Calculations on BiClF2 (R3m) with vdW-DF-cx yield an E$_{exf}$ of 34.7 meV Å⁻².
With r2SCAN+D4, we obtain for orpiment (As$_{2}$S$_{3}$) an E$_{exf}$ of 16.2 meV Å⁻².
Calculations on P2 Se6 Zn2 (R-3, no. 148) with r2SCAN+rVV10 yield an E$_{exf}$ of 16.9 meV Å⁻².
With r2SCAN+rVV10, we obtain for Br2 H1 La1 (P6$_{3}$/mmc, no. 194) an E$_{exf}$ of 12.4 meV Å⁻².